Task: estimate the DFT-r2SCAN result for AlAgCa (space group #187).
Answer: energy above the convex hull 56 meV atom⁻¹, cohesive energy per atom 3.13 eV atom⁻¹, density of states at the Fermi level 0.50 per eV per atom, bare Sommerfeld coefficient 3.51 mJ/(mol K²) and density 4.23 g/cc

Q: What does DFT-r2SCAN give for ZnPtBa (space group #62)?
A: The energy above the convex hull is 51 meV atom⁻¹, the cohesive energy per atom is 3.75 eV atom⁻¹, the density of states at the Fermi level is 0.32 per eV per atom, the bare Sommerfeld coefficient is 2.31 mJ/(mol K²), the density is 8.63 g/cc and the formation energy per atom including spin-orbit coupling is -0.651 eV atom⁻¹.

Q: What does DFT-r2SCAN give for CuRh8Y3 (space group #160)?
A: The energy above the convex hull is 58 meV atom⁻¹, the cohesive energy per atom is 5.52 eV atom⁻¹, the density of states at the Fermi level is 0.65 per eV per atom, the bare Sommerfeld coefficient is 18.2 mJ/(mol K²) and the density is 9.41 g/cc.

Task: estimate the DFT-r2SCAN result for AlNiTa (space group #74).
Answer: energy above the convex hull 0.0 meV atom⁻¹, cohesive energy per atom 5.89 eV atom⁻¹, density of states at the Fermi level 0.62 per eV per atom, bare Sommerfeld coefficient 4.38 mJ/(mol K²), density 10.67 g/cc and formation energy per atom including spin-orbit coupling -0.492 eV atom⁻¹

Q: What does DFT-r2SCAN give for Co2FeGe4 (space group #12)?
A: The energy above the convex hull is 171 meV atom⁻¹, the cohesive energy per atom is 4.18 eV atom⁻¹, the density of states at the Fermi level is 0.05 per eV per atom, the bare Sommerfeld coefficient is 0.84 mJ/(mol K²) and the density is 7.61 g/cc.

Q: What does DFT-r2SCAN give for LaGaSn (space group P3m1)?
A: The energy above the convex hull is 0.0 meV atom⁻¹, the cohesive energy per atom is 4.16 eV atom⁻¹, the density of states at the Fermi level is 0.04 per eV per atom, the bare Sommerfeld coefficient is 0.27 mJ/(mol K²), the density is 6.68 g/cc and the formation energy per atom including spin-orbit coupling is -0.813 eV atom⁻¹.

Task: estimate the DFT-r2SCAN result for Hf4AuS8 (space group #216).
Answer: energy above the convex hull 98 meV atom⁻¹, cohesive energy per atom 5.61 eV atom⁻¹, density of states at the Fermi level 0.28 per eV per atom, bare Sommerfeld coefficient 8.5 mJ/(mol K²), density 6.70 g/cc and formation energy per atom including spin-orbit coupling -1.562 eV atom⁻¹

Q: What does DFT-r2SCAN give for YCoNiGa2 (space group I-4m2)?
A: The energy above the convex hull is 80 meV atom⁻¹, the cohesive energy per atom is 4.32 eV atom⁻¹, the density of states at the Fermi level is 0.55 per eV per atom, the bare Sommerfeld coefficient is 6.45 mJ/(mol K²) and the density is 7.09 g/cc.

Q: What does DFT-r2SCAN give for CuIrLa2 (space group #38)?
A: The energy above the convex hull is 39 meV atom⁻¹, the cohesive energy per atom is 5.22 eV atom⁻¹, the density of states at the Fermi level is 0.83 per eV per atom, the bare Sommerfeld coefficient is 7.80 mJ/(mol K²), the density is 9.09 g/cc and the formation energy per atom including spin-orbit coupling is -0.489 eV atom⁻¹.

Q: What does DFT-r2SCAN give for Al2CuSr (space group #63)?
A: The energy above the convex hull is 0.0 meV atom⁻¹, the cohesive energy per atom is 3.55 eV atom⁻¹, the density of states at the Fermi level is 0.40 per eV per atom, the bare Sommerfeld coefficient is 3.80 mJ/(mol K²) and the density is 3.93 g/cc.

Task: estimate the DFT-r2SCAN result for CdHg2Th (space group #225).
Answer: energy above the convex hull 0.0 meV atom⁻¹, cohesive energy per atom 2.28 eV atom⁻¹, density of states at the Fermi level 0.38 per eV per atom, bare Sommerfeld coefficient 3.60 mJ/(mol K²), density 12.62 g/cc and formation energy per atom including spin-orbit coupling -0.349 eV atom⁻¹

Task: estimate the DFT-r2SCAN result for Ga2Pd5Fe (space group #55).
Answer: energy above the convex hull 52 meV atom⁻¹, cohesive energy per atom 4.32 eV atom⁻¹, density of states at the Fermi level 0.38 per eV per atom, bare Sommerfeld coefficient 7.28 mJ/(mol K²) and density 10.47 g/cc

Q: What does DFT-r2SCAN give for Hf2MnCu (space group Fm-3m)?
A: The energy above the convex hull is 128 meV atom⁻¹, the cohesive energy per atom is 5.01 eV atom⁻¹, the density of states at the Fermi level is 0.64 per eV per atom, the bare Sommerfeld coefficient is 6.00 mJ/(mol K²), the density is 12.3 g/cc and the formation energy per atom including spin-orbit coupling is -0.056 eV atom⁻¹.

Q: What does DFT-r2SCAN give for PtZnSr2O6 (space group #12)?
A: The energy above the convex hull is 34 meV atom⁻¹, the cohesive energy per atom is 4.58 eV atom⁻¹, the density of states at the Fermi level is 0.37 per eV per atom, the bare Sommerfeld coefficient is 8.6 mJ/(mol K²), the density is 7.11 g/cc and the formation energy per atom including spin-orbit coupling is -1.823 eV atom⁻¹.

Q: What does DFT-r2SCAN give for Sn3Au2PdCa3 (space group #189)?
A: The energy above the convex hull is 21 meV atom⁻¹, the cohesive energy per atom is 3.79 eV atom⁻¹, the density of states at the Fermi level is 0.60 per eV per atom, the bare Sommerfeld coefficient is 12.69 mJ/(mol K²), the density is 7.78 g/cc and the formation energy per atom including spin-orbit coupling is -0.804 eV atom⁻¹.

Q: What does DFT-r2SCAN give for Ga4Au3Ca2Sb (space group #115)?
A: The energy above the convex hull is 80 meV atom⁻¹, the cohesive energy per atom is 3.36 eV atom⁻¹, the density of states at the Fermi level is 0.31 per eV per atom, the bare Sommerfeld coefficient is 7.3 mJ/(mol K²), the density is 8.40 g/cc and the formation energy per atom including spin-orbit coupling is -0.546 eV atom⁻¹.